DFT results

QSGW predicts that Ru1 Se1 Te1 (P2_13) has a QSGW direct band gap of 1.38 eV.